At the r2SCAN with HSE06 band edges level, a Si self-interstitial (Si_i) in chalcopyrite MgSiAs2 (space group I-42d, tetragonal) (growth conditions giving the lowest defect formation energy) (remark: further charges may be stable) shows a formation energy (EF = Eg/2) of 3.02 eV. At the r2SCAN level, Hf3 Ni1 Ru2 (space group P4/mmm, tetragonal) shows a density of states within about 0.2 eV of the Fermi energy of 0.645 states/eV per atom. According to r2SCAN+rVV10 with HSE06 band edges, Se on the Bi site (SeBi) in Bi2 S1 Se2 (space group Pnma, orthorhombic) (4c (0.34, 0.25, 0.96)) has a no-phonon line energy for electron trapping by the defect in charge state 0 of 0.77 eV, a relaxation energy E_rel (electron capture, initial charge 0) of 0.61 eV, an average phonon energy for electron capture in charge state 0 of 13 meV, a S (Huang–Rhys, lower bound) for e⁻ capture at q = 0 of 47.8 and a classical barrier for nonradiative electron capture in the 0 charge state of 0.01 eV. According to EAM (force field), Fe6NiPt (space group P4/mmm) has a V/N of 11.5 Å3/atom. According to HSE06, substitutional As on the Zr site (AsZr) in a-O66.67Zr33.33 (mean of the individual site values) (remark: this method failed its lab check; a learned potential made the glass) has a (1+/0) defect level above the top of the valence band of 3.41 eV, a (1+/0) defect level below the bottom of the conduction band of 1.80 eV, a (0/1-) defect level above the top of the valence band of 1.97 eV, a (0/1-) defect level below the bottom of the conduction band of 3.24 eV, a (1+/1-) defect level above the top of the valence band of 2.69 eV and a (1+/1-) defect level below the bottom of the conduction band of 2.52 eV. According to r2SCAN+U, Fe1 La1 O4 (space group I41/amd, tetragonal) has an electron DOS mass mde of 3.5 m0, a NC (300 K) of 1.6e+20 cm⁻³, a ΔE to next CB (same spin) of 0.00 eV, an energy distance to the bottom of the conduction band of opposite spin of 1.01 eV, an effective mass of holes of 1.3 m0 and a mh* (DOS) of 1.1 m0. According to r2SCAN+U, Fe1 O5 Ti2 (space group Cmcm, orthorhombic) has a shear modulus of elasticity of 66 GPa and a Young's modulus of 177 GPa. According to r2SCAN+rVV10, C17H15NO2S (space group P-1, triclinic) has a ⟨q_Bader⟩(C) of 0.14 e, a ⟨q_Bader⟩(H) of 0.09 e, a ⟨q_Bader⟩(O) of -1.20 e, a ⟨q_Bader⟩(N) of -1.35 e and a ⟨q_Bader⟩(S) of 0.15 e. According to r2SCAN+rVV10 with HSE06 band edges, substitutional Br on the Te site (BrTe) in Ge1 In1 Te3 (space group P-31m, trigonal) (remark: further charges may be stable) has a (1+/1-) defect level above the top of the valence band of 0.94 eV and a (1+/1-) defect level below the bottom of the conduction band of 0.11 eV. At the r2SCAN level, C1 Hf4 N1 (space group I-4m2, tetragonal) shows a formation enthalpy of -1.09 eV atom⁻¹. At the PET-OMat-S (machine-learned potential) level, WC-type ZrTe (remark: without LO-TO splitting) shows a highest-frequency Γ mode without LO–TO splitting of 208 cm-1. At the r2SCAN+rVV10 level, C18H22CuN4O6 (space group P-1) shows a C 2p electron count per atom (filled states) of 2.7, a VBM-referenced center of mass of the occupied C 2p partial DOS of -5.53 eV, an O 2p electron count per atom (filled states) of 4.7 and a VBM-referenced center of mass of the occupied O 2p partial DOS of -3.62 eV. According to r2SCAN, an isolated sheet of Cl4 K1 O1 Os1 (space group C2/m, monoclinic) (1-layer-thick film) has a computed band-gap energy of 0.00 eV. According to PBEsol, Se1 Zr2 (space group Cmcm, orthorhombic) (remark: doubtful: the average over energy may be far from the value at the Fermi level itself, and can even change the other way) has a density of states within about 0.4 eV of the Fermi energy of 0.591 states/eV per atom. According to r2SCAN, Ga1 Sr1 (space group Pnma, orthorhombic) has a DOS at the Fermi level of 0.74 per eV per atom. According to r2SCAN+rVV10 with HSE06 band edges, substitutional F on the O site (FO) in C9H5CrNO4 (space group P21/c, monoclinic) (4e Wyckoff site, (x, y, z) = (0.45, 0.62, 0.05)) (remark: further charges may be stable) has a ZPL (h⁺ capture at q = -1) of 1.90 eV, a Franck–Condon relaxation energy on hole trapping by the -1 charge state of 0.46 eV, a mean phonon energy Eph for capture of a hole by the -1 charge state of 129 meV, an emission peak energy for radiative hole capture in charge state -1 of 1.44 eV and a luminescence band width at room temperature for capture of a hole by the defect with charge -1 of 0.57 eV. According to r2SCAN+rVV10, the Ti3C2Cl2/platinum ditelluride monolayer contact has an unrelaxed interfacial cleavage energy of 0.236 J/m², an equilibrium interlayer distance deq of 3.599 Å, a work function Φ of the contact of 4.529 eV and a vacuum level (VL) shift due to the added sheet of 0.108 eV. At the MS-PBEl level, ZrTiSi2 (space group Amm2) shows a V/N of 16.4 Å3/atom. At the HSE06 level, a defect pair of H at an interstitial site and substitutional In (H_i–In_Si) in Si shows an E_bind for EF at the VBM (energy released on pairing) of 0.85 eV, an E_bind for EF at midgap (energy released on pairing) of 0.98 eV, an E_bind for EF at the CBM (energy released on pairing) of 0.28 eV and an E_bind for neutral pair from neutral constituents (energy released on pairing) of 1.79 eV. According to HSE06, Cs2KNpO5 (space group Immm) has a computed band-gap energy of 3.04 eV. At the BEEF-vdW level, Bi1 Co2 O6 Sb1 (space group R-3, rhombohedral) (treated as non-magnetic) shows a computed band-gap energy of 0.00 eV. According to r2SCAN, Ga2 Mg1 Si2 (space group I4/mmm, tetragonal) (fixed MgGa2Al2 cell) has a mean nearest-neighbour distance of 2.644 Å and a mean Si-site bond distance (CN = 8) of 2.728 Å. According to r2SCAN+rVV10, silver (111) in contact with MnP-type nickel monosilicide (210) has an interface separation energy of 2.24 J/m², a work of adhesion (capped at twice the metal surface energy) of 2.24 J/m², a contact angle (CA) of 36 ° and an interlayer distance at the interface of 1.81 Å. At the r2SCAN+SOC level, Al1 Hf2 Mn3 (space group P63/mmc, hexagonal) shows a μ_orb of Hf (spins ∥ c) of -0.009 μB.